Simulation summary

BaFe2(P2O7)F2 in Pmmn, no. 59 by r²SCAN+U shifted to the HSE06 gap -> refractive index at 589 nm for light polarized along a 1.68, refractive index at 589 nm for light polarized along b 1.65, refractive index nc at 589 nm 1.66
Cs3PdO2 in Pnnm, no. 58 by r²SCAN+rVV10 shifted to the HSE06 gap -> refractive index at 589 nm for light polarized along a 1.74, refractive index at 589 nm for light polarized along b 2.13, refractive index nc at 589 nm 1.89